In the lab, unstrained Nb (Im-3m) shows a band gap of 0 eV (a metal, no gap). We ran vdW-DF-C09 on bcc Nb (+5.4% shear strain between [110] and [001]) and found that its computed E_gap is 0.00 eV. When hole carriers in calcium ferrite-type Al2CaO4 is calculated with r2SCAN + spin-orbit coupling, the Seebeck coefficient at 900 K and a carrier concentration of 1e+18 cm⁻³ is 791 μV/K, the Seebeck coefficient at 900 K and a carrier concentration of 1e+19 cm⁻³ is 593 μV/K, the Seebeck coefficient at 900 K and a carrier concentration of 1e+20 cm⁻³ is 396 μV/K and the Seebeck coefficient at 900 K and a carrier concentration of 1e+21 cm⁻³ is 208 μV/K. When IrSi3 (P63mc) is calculated with HSEsol, the magnetic moment is 0.00 μ_B/atom. When MnCo4Pd intermetallic (P2/m) is calculated with GGA-PBEsol, the min. optical phonon freq. at Γ (imag. as negative) is 94.42 cm^-1. We ran r2SCAN+rVV10 on the mercury iridium bromide Hg2IrBr8 (C2/m) and found that its in-plane electron mass is 17 m0, its electron DOS effective mass is 8.6 m0, its effective density of states in the conduction band at room temperature is 6.3e+20 cm^-3, its energy separation to the next conduction band of the same spin is 1.91 eV, its effective mass of holes is 3.1 m0 and its intralayer hole effective mass is 3.1 m0. When S substituting for P in copper phosphide CuP10 (P-1) (site 2i at 0.25 0.91 0.55) is calculated with r2SCAN+rVV10 with HSE06 band edges, the emission FWHM at room temperature for hole capture in charge state 0 is 0.41 eV. When ordered NiI0.5Br1.5 (P-3m1) is calculated with r2SCAN+U+rVV10, the largest magnetic moment from the spin density integrated over an atomic sphere is 1.63 μ_B. We ran r²SCAN on the lanthanum zinc gallium germanide La3ZnGa3Ge2 (P-62m) and found that its ε2 at 3 eV excluding the intraband (Drude) term is 18 and its ε2 at 5 eV excluding the intraband (Drude) term is 6.0. We ran r2SCAN+rVV10 shifted to the HSE06 gap on the potassium sodium neptunium bromide K2NaNpBr8 (P2/m) and found that its computed blueshift of the absorption onset from the bandgap is 0.03 eV, its threshold energy for direct absorption of 10 per micrometer is 3.29 eV, its direct absorption coefficient at 589 nm is 1.2 per μm and its maximum theoretical PV efficiency for a 0.5-micrometer-thick absorber (direct absorption only) is 10.3 %. When HfTi2N3 (Immm) is calculated with PBEsol + spin-orbit coupling, the SC gap is 1.1 meV, the relative variation of the superconducting energy gap Δ is 44 %, the London penetration depth λL is 36 nm, the coherence length is 78 nm, the electronic specific heat coefficient γ including electron-phonon enhancement is 9.0 mJ/(K² mol of formula units) and the N_↑(EF) + N_↓(EF) is 0.38 per eV per atom. We ran r²SCAN on Mg4Ag15Sn intermetallic (P4/mmm) and found that its DOS at EF is 0.32 per eV per atom. We ran r²SCAN on Y3Sn (Pm-3m) and found that its excess of occupied over unoccupied states in the immediate vicinity of EF is 9 % and its smaller of the densities of states just below and just above the Fermi level is 0.61 per eV per atom. When the hafnium manganese zinc carbide Hf2Mn4Zn3C3 (Cmcm) (double counting: fixed, bands: r2scan, kelvin: 600) is calculated with r2SCAN+DMFT at 600 K with a fixed double counting, the magnetic-ion character at the poorer band edge in DMFT, set to 0 if gapless or if a wide band determines the gap is 0.00 %. When SrPt4As6 (C2/c) is calculated with r2SCAN + spin-orbit coupling (remark: The undoped crystal's own electrons and holes change the coefficient by 10 μV/K or more up to 10¹⁹ per cm³ at 600 K and up to 10²⁰ at 900 K, and the second set's often at heavier doping and lower temperature too. Those values, of which some even have their sign reversed, hang on the gap, and on giving electrons and holes the same relaxation time. r2SCAN usually makes a gap too narrow. HSE06 gives these bands a gap of 0.49 eV), the ni(300 K) is 3.1e+16 cm^-3, the ni(600 K) is 2.4e+18 cm^-3 and the ni(900 K) is 1.5e+19 cm^-3. When the cesium chromium hydride Cs2CrH5 (P4/mmm) is calculated with r²SCAN, the formation energy relative to the convex hull is 10 meV atom⁻¹, the energy of cohesion is 2.29 eV/atom and the ρ is 3.21 g/cm^3. When the rubidium terbium silver telluride RbTb2Ag3Te5 (Cmcm) is calculated with r2SCAN+rVV10 (remark: 4f levels left out), the formation energy relative to the convex hull is 0.0 meV atom⁻¹, the ρ is 6.83 g/cm^3 and the energy of formation including the spin-orbit interaction is -1.026 eV/atom.